Zn5SeTe4 (space group I-4) was studied in Stillinger-Weber (force field), where its cell volume equals 543.1 Å³ and its number of formula units Z equals 2.